First-principles data

- Mn2NiAu [P4/mmm], (110) slab, 8.3-Å-thick slab: DFT (PBE) (remark: doubtful) spin polarisation near the Fermi level -41.20 %
- Ag3Rh [P-6m2], on the lattice of Ru3Rh: DFT (LDA) (remark: doubtful) spin polarisation near the Fermi level -15.04 %, largest spin moment on one atom 0.182 μB
- cubic perovskite BaRuO3: DFT (PBEsol) spin polarisation near the Fermi level 3.64 %
- Fe2Ni2B3 [C2/c], P(B) (10-fold site), 16.7% P-doped: DFT (PBEsol) spin polarisation near the Fermi level -18.95 %, net spin moment of the cell 3.001 μB, largest spin moment on one atom 1.338 μB
- Nd2ZnTiO6 [P4/mmm], pressurized to 10 GPa: DFT (PBEsol) spin polarisation near the Fermi level 96.93 %, largest spin moment on one atom 2.966 μB
- CoAl [P-6m2], (11-20) slab, 6.8-Å-thick slab: DFT (LDA) (remark: doubtful) spin polarisation near the Fermi level -35.76 %
- CsTiBr3 [P63/mmc]: DFT (LDA) (remark: doubtful) spin polarisation near the Fermi level 78.45 %, largest spin moment on one atom 1.291 μB